Computed values

compound & symmetry & method & result \\
\hline
orthorhombic Li₂MnO₂ & Immm & GGA-PBE & volume of the conventional unit cell (10 atoms) 100.1 Å³; volume per atom 10.01 Å³ \\
trigonal InLaO₃ & P3m1 & GGA-PBEsol & unit cell volume (Z = 1) 71.23 Å³ \\